Computed values

| Formula | Symmetry | Method | Magnetic moment [μB per formula unit] |
|---|---|---|---|
| orthorhombic Gd2FeSbO7 | Imma, #74 | r2SCAN+U | 0.00 |